First-principles data

La4 Se3 Si3 Y2 (C2/m, No. 12) by r²SCAN -> density 5.153 g/cm³, mean distance to the nearest neighbour 2.988 Å, lattice constant a 7.453 Å, lattice constant b 12.88 Å, lattice constant c 7.516 Å, β of the conventional cell 109.6 °
Fe1 S6 Sc2 Ta1 (P-31m, No. 162) by r2SCAN+rVV10 -> density 4.46 g/cm³, energy above competing phases 124 meV/atom, cohesive energy 5.48 eV/atom
melt-quenched amorphous Sb27Se61Si12 by r2SCAN+rVV10 (remark: a learned potential made the glass) -> density 4.587 g/cm³, Young's modulus 16.900 GPa, mean coordination 2.593, mean bond length 2.517 Å, formation energy -0.270 eV/atom
Cu1 Pd2 Rb2 S4 (Cmcm, No. 63) by r2SCAN+rVV10 -> density 4.47 g/cm³, energy above competing phases 36 meV/atom, cohesive energy 3.78 eV/atom
Ca4Au (C2/m) by r²SCAN -> density 3.39 g/cm³, energy above competing phases 10 meV/atom, cohesive energy 2.74 eV/atom, states at Fermi level 0.98 per eV per atom
C2 Sb1 Sc3 (P6_3/mmc, No. 194) by r²SCAN -> density 4.69 g/cm³
Pd5 V2 Zn1 (I4/mmm, No. 139) by r²SCAN -> density 9.953 g/cm³, mean distance to the nearest neighbour 2.717 Å, lattice constant a 5.601 Å, lattice constant c 7.438 Å, mean distance from the Zn site to its 12 nearest neighbours 2.745 Å
V2O3 (Ibca) by r2SCAN+U -> density 4.78 g/cm³, energy above competing phases -46 meV/atom; vs lab value: V2O3 (corundum, R-3c): density 4.87 g/cm³ (given as specific gravity)
melt-quenched amorphous HfMgSrOxNy (Hf:Mg:Sr = 54:38:8, O:N = 94:6) by r2SCAN+rVV10 (remark: a learned potential made the glass) -> density 7.22 g/cm³
Ir2 O6 Ti1 (P2_1/c, No. 14) by r²SCAN -> density 9.21 g/cm³, energy above competing phases 40 meV/atom, cohesive energy 5.70 eV/atom, states at Fermi level 0.32 per eV per atom
Al1 La1 N1 O5 Sr1 Ta1 (Imm2, No. 44) by r²SCAN -> density 7.27 g/cm³, cohesive energy 6.72 eV/atom
As4 Ca4 Hf1 (Cmc2_1, No. 36) by r²SCAN -> density 4.43 g/cm³, cohesive energy 4.22 eV/atom